Simulation summary

Crystal  Symmetry  Theory  Elastic constant C44 [GPa]  Poisson's ratio (Hill average)  Vickers hardness (empirical estimate) [GPa]  Longitudinal speed of sound in a polycrystal [km/s]  Transverse speed of sound in a polycrystal [km/s]  Elastic Debye temperature [K]
GaBP2  P3m1  PET-OMAD-S (machine-learned potential)  60.18  0.240  10.09  7.160  4.186  554.1